Calculations on Au4Ag4Pd3 (Immm, #71) with r2SCAN yield an energy above the convex hull of 12 meV atom⁻¹, a cohesion energy of 3.51 eV atom⁻¹, a total DOS at the Fermi energy of 0.28 per eV per atom, a bare Sommerfeld coefficient of 7.3 mJ/(mol K²), a ρ of 13.97 g/cm3 and a formation enthalpy with spin-orbit coupling of -0.110 eV atom⁻¹.
Calculations on AgGeS2 (Pmn21, #31) with r2SCAN yield an energy above the convex hull of 104 meV atom⁻¹, a cohesion energy of 3.36 eV atom⁻¹, a total DOS at the Fermi energy of 0.21 per eV per atom, a bare Sommerfeld coefficient of 1.96 mJ/(mol K²) and a ρ of 4.67 g/cm3.